Calculated properties

| Formula | Space group | System | Theory | Calculated energy band gap [eV] |
|---|---|---|---|---|
| dolomite-type BaSnB₂O₆ | - | - | HSE06 | 5.72 |
| K₃Rb₃Se₄S₂ | P6̄2m, #189 | - | HSE06 | 1.87 |
| lead manganese bromide (PbMn₃Br₈) | R3̄m, #166 | - | HSE06 | 4.05 |
| rubidium sodium magnesium oxide (RbNaMgO₂) | C2/c, #15 | 15 GPa | HSE12 | 5.87 |